Computed values

rhombohedral Rb2Sn2O3 in R-3m, #166 / r²SCAN / per-atom electron population of the occupied Rb(4p) states: 6.0 / normalized first moment of the occupied Rb 4p projected density of states about the VBM: -11.47 eV / per-atom electron population of the occupied Sn(5s) states: 1.3 / normalized first moment of the occupied Sn 5s projected density of states about the VBM: -5.37 eV / per-atom electron population of the occupied Sn(5p) states: 1.4 / normalized first moment of the occupied Sn 5p projected density of states about the VBM: -3.48 eV
Y3NbPt12 in P4/mmm / r²SCAN / average volume per atom: 17 Å³ per atom
Be2Ge2AsP3 in C2, (001) surface, ending in half a plane of As over Be, from the bulk band edges / HSE06 / CBM depth below vacuum: 3.6 eV
Ni(111)/Sc2O3(110) (bixbyite type) / r²SCAN+rVV10 (remark: this method failed a lab check: a work of adhesion's change between two substrates) / interfacial work of separation: 1.41 J/m2 / interfacial work of adhesion (bounded above by 2γ of the metal): 1.41 J/m2 / wetting angle: 116 deg
C2/m TaAs2(100) on Cmc21 Y3GaO6(110) / r²SCAN+rVV10 with HSE06 band edges (remark: this method failed a lab check: a barrier's change between two metals on one substrate) / electron injection barrier: 2.45 eV / hole injection barrier: 2.99 eV
monoclinic CsUVO6 in P2_1/c, #14 / r²SCAN / per-atom electron population of the occupied V(3d) states: 2.9 / normalized first moment of the occupied V 3d projected density of states about the VBM: -3.25 eV / per-atom electron population of the occupied O(2p) states: 4.6 / normalized first moment of the occupied O 2p projected density of states about the VBM: -2.20 eV
orthorhombic PtTe5 in Cmmm, #65, pressure: 1.5 GPa / optPBE-vdW / mean density of states in a window of roughly ±0.2 eV centred on EF: 0.338 states/eV per atom
HfZrO4(001) (P2_1) [ferroelectric hafnia (100)] on top of Ag2BaSnS4(001) (I222) / r²SCAN+rVV10 with HSE06 band edges / valence band offset Ev(HfZrO4) − Ev(Ag2BaSnS4): -3.11 eV / conduction band offset Ec(HfZrO4) − Ec(Ag2BaSnS4): 1.29 eV
tetragonal VMoCo6 in P4/mmm, #123 / r²SCAN / L* (CIELAB colour): 86 / a* value: 0.00 / colour coordinate b*: 1 / C*: 1
cubic silver hexafluorophosphate (AgPF6) in Fm-3m, #225 / GGA-PBEsol (remark: without LO-TO splitting) / highest Γ-point phonon frequency: 779 cm⁻¹
tetragonal LaPt2Al2B in P4/mmm, #123 / RPA@r²SCAN / E_f: -0.7 eV atom⁻¹
rhombohedral ordered BaMg1.5Zn0.5 in R-3m, #166 / r²SCAN / μ_Ba: 0.05 Bohr magnetons / μ_Zn: 0.05 Bohr magnetons
monoclinic CuOsBr6 in C2/m, #12 / r²SCAN+rVV10 / Cu spin moment magnitude (with SOC): 0.47 Bohr magnetons / Os spin moment magnitude (with SOC): 1.05 Bohr magnetons
orthorhombic Ir6Rh6TiAl3 in Fmm2, #42 / PET-OMAD-S (machine-learned potential) / average volume per atom: 14 Å³ per atom
Cu2InGaS4 in I-4, holes / r²SCAN + SOC (remark: The undoped crystal's own electrons and holes change the coefficient by 10 μV/K or more up to 10¹⁹ per cm³ at 900 K, and the second set's often at heavier doping and lower temperature too. Those values hang on the gap, and on giving electrons and holes the same relaxation time. r2SCAN usually makes a gap too narrow. HSE06 gives these bands a gap of 1.67 eV) / 300 K Seebeck coefficient when doped to 1e+18 carriers per cubic centimeter: 601 μV K⁻¹ / 300 K Seebeck coefficient when doped to 1e+19 carriers per cubic centimeter: 406 μV K⁻¹ / 300 K Seebeck coefficient when doped to 1e+20 carriers per cubic centimeter: 228 μV K⁻¹ / 300 K Seebeck coefficient when doped to 1e+21 carriers per cubic centimeter: 87 μV K⁻¹
monoclinic Sr2ZrPbO6 in P2_1/c, #14 / SevenNet-0 (machine-learned potential) / Hill shear modulus: 61.41 GPa / VRH-averaged elastic modulus E: 158.2 GPa / isotropic Poisson ratio (VRH): 0.288 / vL (polycrystal): 5.684 km s⁻¹ / transverse elastic wave velocity in the polycrystal: 3.100 km s⁻¹ / θD from the mean sound velocity: 419.2 K